DFT results

We ran GGA-PBEsol on Sr2NiCuAs2 (space group P-6m2) and found that its average DOS within approximately ±0.2 eV of the Fermi level is 0.465 states/eV per atom.
When SnH₂I₂ (space group C2/m) is calculated with r2SCAN+rVV10, the hull distance is 65 meV atom⁻¹, the cohesive energy Ec is 2.46 eV per atom, the D_calc is 3.87 g/cm3 and the formation energy with SOC is -0.240 eV per atom.
We ran r²SCAN on Ca₂Rh₃In (space group R-3m) and found that its CIELAB lightness is 85, its color coordinate a* is -4, its b* (CIELAB color) is 10 and its chroma in the CIE L*a*b* colour space is 11.
We ran r2SCAN+rVV10 on MnW₂Se₂S₄ (space group Pc) and found that its C46 is -4.9 GPa.
We ran r²SCAN on Sc₅Co₄Cu (space group P4/mmm) and found that its lowest optical-branch frequency at the BZ center (negative for an imaginary mode) is 66.13 cm⁻¹.
When chalcopyrite GaAlAs₂ is calculated with r²SCAN, the lowest optical-branch frequency at the BZ center (negative for an imaginary mode) is 90.29 cm⁻¹, the mean phonon thermal conductivity κph at a temperature of 300 K is 39.60 W/(m·K), the lattice thermal conductivity perpendicular to the c axis at room temperature is 39.76 W/(m·K), the c-axis κ_lat at room temperature is 39.29 W/(m·K) and the orientation-averaged phonon thermal conductivity at room temperature for isotopically pure material is 40.16 W/(m·K). As measured, Al0.5Ga0.5As (alloy, F-43m) has a thermal conductivity of 11 W/(m K) (alloy).
We ran r²SCAN on YPdAl (space group Pnma) and found that its imaginary part of the dielectric constant due to interband transitions at 3 eV is 8.1 and its imaginary part of the dielectric constant due to interband transitions at 5 eV is 7.5.
We ran r2SCAN+rVV10 on P42/mnm SnO2(100) on I-42d SiO2(001) and found that its minimum distance across the interface d_min is 1.68 angstrom.
When Ag₄AlF₇ (space group C2/m) is calculated with r²SCAN (remark: elastically unstable), the C44 is 17.8 GPa, the C55 is 8.2 GPa, the C66 is -1.7 GPa, the C15 is -2.4 GPa, the C25 is -5.8 GPa and the C35 is -13.4 GPa.
We ran GGA-PBEsol on HfZr₂Pt₄Bi₄ (space group C2) and found that its ΔE relative to the I-42m configuration is 3.994 meV atom⁻¹.
We ran r²SCAN on TmAu₄ (space group I4/m) and found that its ε1 at 633 nm is -4.8 and its dielectric loss factor ε″ at 633 nm wavelength is 23.
When the (100) CdHg₄STe₄ surface (space group Imm2) (6.8 Å slab) is calculated with GAM, the CBM depth below vacuum is 4.06 eV.